Computed values

r²SCAN+rVV10 predicts that Li₂SnSe₃·7H₂O (#2) has a mean Li Bader volume of 3.1 Å³, a mean Sn Bader volume of 21.6 Å³, a mean O Bader volume of 20.0 Å³, a mean H Bader volume of 2.3 Å³ and a mean Se Bader volume of 38.9 Å³.
r2SCAN gives Al₅P₃Se₃ (#25) a mean Al Bader volume of 6.4 Å³, a mean P Bader volume of 35.1 Å³ and a mean Se Bader volume of 36.9 Å³.
r²SCAN+rVV10 gives AgNbTe₂ (#8) a mean Ag Bader volume of 21.9 Å³, a mean Nb Bader volume of 16.0 Å³ and a mean Te Bader volume of 30.0 Å³.
r2SCAN gives Ba₃O₉Te₂ (#194) a mean Ba Bader volume of 23.3 Å³, a mean Te Bader volume of 8.9 Å³ and a mean O Bader volume of 14.1 Å³.
r2SCAN gives čejkaite (sodium uranyl tricarbonate) (#9) a mean Na Bader volume of 8.8 Å³, a mean U Bader volume of 14.1 Å³, a mean C Bader volume of 3.2 Å³ and a mean O Bader volume of 16.1 Å³.
r2SCAN gives Ir₅Nb₂Ru (#55) a mean Nb Bader volume of 11.1 Å³, a mean Ru Bader volume of 14.2 Å³ and a mean Ir Bader volume of 16.3 Å³.
r²SCAN+rVV10 gives InSe₄Sn₃ (#123) a mean In Bader volume of 21.9 Å³, a mean Sn Bader volume of 23.2 Å³ and a mean Se Bader volume of 29.8 Å³.
r²SCAN+rVV10 gives ordered FeTe₀.₅Se₀.₅ (#99) a mean Fe Bader volume of 13.1 Å³, a mean Te Bader volume of 35.9 Å³ and a mean Se Bader volume of 29.1 Å³.
r2SCAN predicts that Cr2RhTe4 (Fdd2) has a mean Cr Bader volume of 12.6 Å³, a mean Rh Bader volume of 17.8 Å³ and a mean Te Bader volume of 31.3 Å³.
r2SCAN predicts that AlAu₂CdLi₄ (#115) has a mean Li Bader volume of 3.6 Å³, a mean Au Bader volume of 36.8 Å³, a mean Cd Bader volume of 25.8 Å³ and a mean Al Bader volume of 12.1 Å³.
r²SCAN+U gives K4Co(PO4)2 (C2/m) a mean K Bader volume of 18.4 Å³, a mean Co Bader volume of 9.6 Å³, a mean P Bader volume of 2.9 Å³ and a mean O Bader volume of 15.7 Å³.
r²SCAN+rVV10 gives C₄H₁₀NO₅P (#2) a mean C Bader volume of 7.8 Å³, a mean H Bader volume of 5.6 Å³, a mean P Bader volume of 3.0 Å³, a mean O Bader volume of 15.3 Å³ and a mean N Bader volume of 14.5 Å³.
r2SCAN predicts that BaGaMgZn₂ (#44) has a mean Ba Bader volume of 27.8 Å³, a mean Mg Bader volume of 9.0 Å³, a mean Zn Bader volume of 25.6 Å³ and a mean Ga Bader volume of 30.6 Å³.
r2SCAN predicts that Ag₂RhZn₅ (#139) has a mean Rh Bader volume of 17.8 Å³, a mean Ag Bader volume of 17.2 Å³ and a mean Zn Bader volume of 12.8 Å³.
r2SCAN gives sodium dihydrogen phosphide (#15) a mean Na Bader volume of 10.2 Å³, a mean P Bader volume of 30.4 Å³ and a mean H Bader volume of 9.7 Å³.
r²SCAN+rVV10 gives CmI₃ (#148) a Bader basin volume averaged over Cm sites of 21.3 Å³ and a mean I Bader volume of 50.8 Å³.
r2SCAN predicts that F₇FrY₂ (#65) has a mean Fr Bader volume of 39.0 Å³, a mean Y Bader volume of 12.1 Å³ and a mean F Bader volume of 16.4 Å³.
r²SCAN+rVV10 gives C₁₀H₁₃NO (#1) a mean C Bader volume of 9.7 Å³, a mean H Bader volume of 6.0 Å³, a mean O Bader volume of 17.6 Å³ and a mean N Bader volume of 16.9 Å³.
r²SCAN+rVV10 predicts that CsHgTaCl6 (P312) has a mean Cs Bader volume of 39.3 Å³, a mean Hg Bader volume of 41.7 Å³, a mean Ta Bader volume of 10.9 Å³ and a mean Cl Bader volume of 31.7 Å³.
r²SCAN+rVV10 predicts that AuSbSr (#187) has a mean Sr Bader volume of 20.1 Å³, a mean Au Bader volume of 31.1 Å³ and a mean Sb Bader volume of 33.2 Å³.
r2SCAN gives BaF₆Sc (#166) a mean Ba Bader volume of 23.0 Å³, a mean Sc Bader volume of 8.1 Å³ and a mean F Bader volume of 14.9 Å³.
r2SCAN predicts that Ir₃RuSc₄ (#139) has a mean Sc Bader volume of 9.5 Å³, a mean Ru Bader volume of 21.2 Å³ and a mean Ir Bader volume of 24.1 Å³.
r2SCAN gives LaBiScO2 (Cmcm) a mean La Bader volume of 20.0 Å³, a mean Bi Bader volume of 45.1 Å³, a mean Sc Bader volume of 11.0 Å³ and a mean O Bader volume of 13.4 Å³.
r2SCAN predicts that I₄K₂MoO₁₄ (#15) has a mean K Bader volume of 19.4 Å³, a mean Mo Bader volume of 9.3 Å³, a mean I Bader volume of 16.5 Å³ and a mean O Bader volume of 16.0 Å³.
r²SCAN+rVV10 predicts that KGdZnSe3 (Cmcm) has a mean K Bader volume of 21.6 Å³, a mean Gd Bader volume of 17.1 Å³, a mean Zn Bader volume of 14.2 Å³ and a mean Se Bader volume of 36.6 Å³.
r2SCAN predicts that Ca6In5Al (Cmmm) has a mean Ca Bader volume of 15.5 Å³, a mean In Bader volume of 40.5 Å³ and a mean Al Bader volume of 38.1 Å³.
r²SCAN+U predicts that CaK₂O₁₂Pu₃ (#2) has a mean K Bader volume of 21.3 Å³, a mean Ca Bader volume of 12.1 Å³, a mean Pu Bader volume of 13.7 Å³ and a mean O Bader volume of 15.7 Å³.
r2SCAN predicts that Ca₃GePt₈ (#160) has a mean Ca Bader volume of 12.7 Å³, a mean Pt Bader volume of 20.9 Å³ and a mean Ge Bader volume of 18.4 Å³.
r2SCAN gives ordered Zr₀.₅Ti₀.₅Ag₂ (#123) a mean Zr Bader volume of 15.5 Å³, a mean Ti Bader volume of 11.8 Å³ and a mean Ag Bader volume of 20.2 Å³.
r2SCAN predicts that Ba₂O₆PbZr (#225) has a mean Ba Bader volume of 23.1 Å³, a mean Pb Bader volume of 12.9 Å³, a mean Zr Bader volume of 9.8 Å³ and a mean O Bader volume of 14.0 Å³.
r2SCAN gives BaPrS₆Sn₂ (#26) a mean Ba Bader volume of 25.7 Å³, a mean Pr Bader volume of 19.4 Å³, a mean Sn Bader volume of 17.7 Å³ and a mean S Bader volume of 27.6 Å³.
r2SCAN gives TaNbZn (Cmmm) a mean Ta Bader volume of 17.3 Å³, a mean Nb Bader volume of 16.8 Å³ and a mean Zn Bader volume of 15.7 Å³.